First-principles data

CsYGeS4 (P21/m)
functional: r2SCAN+rVV10
distance to the next valence band: 0.31 eV

U$_{2}$Ir$_{2}$Sn intermetallic (P4/mbm), neutral Sn vacancy defect (VSn), 30-atom cell, μ$_{i}$ = μ$_{i}$(pure element)
functional: MACE-MPA-0 (machine-learned potential)
formation energy: 2.02 eV

YMgSc$_{4}$Se$_{8}$ (yttrium magnesium scandium selenide) (R3m)
functional: r2SCAN+rVV10
colour CIELAB (L*): 55
colour CIELAB (a*): 1
colour CIELAB (b*): -11
colour CIELAB (C*): 11

Pd$_{5}$BiSb (palladium bismuth antimonide) (P4/mmm)
functional: r2SCAN
permittivity at 633 nm (ε1): -7.7
permittivity at 633 nm (ε2): 18